* CsCl-type LaAg (Pm-3m): PET-OMAD-S (machine-learned potential) unit-cell volume (2 atoms) 53.40 Å³